MgHSe [C2/m]; r²SCAN+rVV10; cell volume per atom 21.9 Å³/atom
BaTiP2S8 [P-3]; r2SCAN; cell volume per atom 22.2 Å³/atom
Hf₄ZrSnN₈ [Amm2], +2.4% [010] uniaxial strain; PBEsol; cell volume per atom 12.1 Å³/atom
RhAuSn₃ [P3m1]; r2SCAN; cell volume per atom 22.6 Å³/atom